Simulation summary

## CrSi2-type Sn2Hf
r2SCAN meta-GGA results
twice the first moment of the Eliashberg function α²F(ω) in r2SCAN: 66 meV²
logarithmically averaged phonon energy ħω_log: 12.1 meV

## SrNb3S6 (P63/mcm)
r2SCAN meta-GGA results
reflectivity (450 nm): 38 %
reflectivity (550 nm): 34 %
reflectivity (633 nm): 32 %
reflectivity (650 nm): 31 %

## ZnZr (P4/mmm)
WC results
near-Fermi-level density of states (DOS, window half-width ≈ 0.2 eV): 0.298 states/eV per atom
(ρλ)_c: 53.46 10⁻¹⁶ Ω m²

## ZrCaN2 (P4/nmm)
RPA@r2SCAN results
E_f: -1.40 eV per atom

## IrMgBa2O6 (P63mc), (41-50)-oriented surface
r2SCAN meta-GGA results
surface energy σ: 0.99 J/m2

## IrCdBa3O6 (R-3c)
r2SCAN meta-GGA results
V/N: 16.1 Å^3/atom

## Dy4Ni2InGe4 (C2/m)
r2SCAN meta-GGA results
reflectivity (450 nm): 47 %
reflectivity (550 nm): 50 %
reflectivity (633 nm): 51 %
reflectivity (650 nm): 51 %

## HgCu2SiTe2S2 (C2)
r2SCAN meta-GGA results
bulk modulus B: 64 GPa

## Al2CuPt2MnTi2 (P-4m2)
r2SCAN meta-GGA results
elastic stiffness C11: 269 GPa
elastic stiffness C12: 64.7 GPa
elastic stiffness C13: 146 GPa
elastic stiffness C33: 185 GPa
elastic stiffness C44: 81.8 GPa
elastic stiffness C66: 20.2 GPa

## Co2Sc3Si3 (Cmcm)
r2SCAN meta-GGA results
a-axis thermal pressure coefficient at 300 K: 3.0 MPa/K
temperature derivative of thermal pressure in the b direction at 300 K: 3.4 MPa/K
temperature derivative of thermal pressure in the c direction at 300 K: 3.2 MPa/K

## TiCeRbSe4 (P21/m)
r2SCAN+rVV10 results
electric field gradient Vzz at Rb: 1.76 ×10²¹ V/m²
Rb-site field-gradient asymmetry parameter: 0.72
Rb quadrupolar coupling constant CQ (absolute value): 5.67 MHz
highest Rb NQR frequency: 3.07 MHz
electric field gradient Vzz at Ti: -2.88 ×10²¹ V/m²
Ti-site field-gradient asymmetry parameter: 0.55

## Rb4H4Te2O10·10H2O (P-1), holes
HSE06 + spin-orbit coupling results
remark: The holes are so heavy that they may hop rather than move in bands, which the calculation assumes
highest power factor normalised by the relaxation time at 300 K: 0.88 ×10¹⁰ W/(m K² s)
highest power factor normalised by the relaxation time at 600 K: 0.93 ×10¹⁰ W/(m K² s)
highest power factor normalised by the relaxation time at 900 K: 1.1 ×10¹⁰ W/(m K² s)

## MoP2O8 (P-3m1)
r2SCAN+rVV10 results
mh (∥ ab): 9.1 m0
effective mass of holes in the c direction: 8.1 m0

## CmSbO4 (P21/c)
r2SCAN meta-GGA results
energy offset ΔE to the next same-spin valence band: 0.01 eV

## SnTi4C2Sb (P-6m2)
r2SCAN meta-GGA results
mean Bader charge on titanium atoms: 1.50 e
mean Bader charge on tin atoms: -0.88 e
mean Bader charge on carbon atoms: -2.11 e
mean Bader charge on antimony atoms: -0.92 e

## hcp Os
BEEF-vdW results
unit-cell parameter a: 2.758 angstrom
unit cell dimension c: 4.355 angstrom
lab value: a = 2.72 Å (hcp, 298 K)

## AuAsS (Pca21)
HSE06 + spin-orbit coupling results
600 K conductivity-to-relaxation-time ratio (undoped): 0.0024 ×10¹⁸ per Ω m s
900 K conductivity-to-relaxation-time ratio (undoped): 0.067 ×10¹⁸ per Ω m s

## β-Ga2O3/β-Al1.5Ga0.5O3 on β-AlGaO3(−201)
a dielectric-dependent hybrid + spin-orbit coupling results
CBO (β-Al1.5Ga0.5O3 − β-Ga2O3): 1.27 eV
theoretical energy gap of β-Ga2O3: 5.24 eV
theoretical energy gap of β-Al1.5Ga0.5O3: 6.93 eV

## Pu4Se3S (Pm-3m)
DFT (PBEsol) results
magnetic moment: 2.84 μB/atom

## AgLaSrS3 (Pnma)
r2SCAN+rVV10 shifted to the HSE06 gap results
theoretical absorption edge offset above Eg: 0.42 eV
threshold energy for direct absorption of 10 per micrometer: 3.81 eV
direct contribution to the absorption coefficient at 589 nm: 0.00 per μm
ideal solar cell efficiency for a 0.5 μm thick absorber with direct absorption only: 3.6 %

## C12H8N2Te4 (P-1), -1% biaxial strain in the (001) plane
MS0 results
near-Fermi-level density of states (DOS, window half-width ≈ 0.4 eV): 0.080 states/eV per atom

## AuAlTe2 (I-42m)
r2SCAN+rVV10 shifted to the HSE06 gap results
ordinary index no at 589 nm (E ⊥ c): 3.30
refractive index along the c axis at 589 nm: 3.14

## BiSb3Te6 (Cm)
HSE06 + spin-orbit coupling results
undoped Seebeck coefficient along the best-conducting direction at 300 K: -12 uV/K
undoped Seebeck coefficient along the best-conducting direction at 600 K: 7 uV/K
undoped Seebeck coefficient along the best-conducting direction at 900 K: 6 uV/K
intrinsic Seebeck coefficient along the second most conductive axis at 300 K: 9 uV/K
intrinsic Seebeck coefficient along the second most conductive axis at 600 K: 15 uV/K
intrinsic Seebeck coefficient along the second most conductive axis at 900 K: 7 uV/K

## NbLa2O4 (Cm)
r2SCAN meta-GGA results
E_f: -3.21 eV per atom

## V2Bi4O11 (Cm), electrons in the conduction band
r2SCAN + spin-orbit coupling results
highest power factor normalised by the relaxation time at 300 K: 5.0 ×10¹⁰ W/(m K² s)
highest power factor normalised by the relaxation time at 600 K: 10 ×10¹⁰ W/(m K² s)
highest power factor normalised by the relaxation time at 900 K: 13 ×10¹⁰ W/(m K² s)

## ZrHf2O (Pnna)
r2SCAN meta-GGA results
V/N: 17.5 Å^3/atom

## scheelite ErLiF4
r2SCAN shifted to the HSE06 gap results
static index of refraction (electronic only): 1.48
high-frequency dielectric constant: 2.19
index of refraction at 589 nm: 1.49
long-wavelength birefringence: 0.011
birefringence at 589 nm: 0.011
Abbe number: 110
lab value: refractive index = 1.464 (scheelite, in the basal plane)

## CuCaBaGe3 (Fmmm)
r2SCAN meta-GGA results
reflectivity (450 nm): 45 %
reflectivity (550 nm): 44 %
reflectivity (633 nm): 43 %
reflectivity (650 nm): 43 %

## TaNbMo10 (C2/m)
r2SCAN+SOC results
remark: doubtful: it includes the strain energy of another functional's geometry
E_f: -0.08 eV per atom

## PdMnAsO6 (C2/c)
r2SCAN+U and HSE06 results
ωLO,max: 726 cm^-1

## cubic HgF2
DFT (PBEsol) results
unit-cell parameter a: 5.539 angstrom
lab value: a = 5.54 Å (fluorite type)

## WPtCuO6 (Pc), at 600 K
r2SCAN meta-GGA results
cubic-to-harmonic force ratio in percent at classical thermal displacements: 20
percentage contribution of four-phonon processes to the scattering of heat-carrying phonons: 10
coherence contribution to lattice thermal conductivity in percent: 15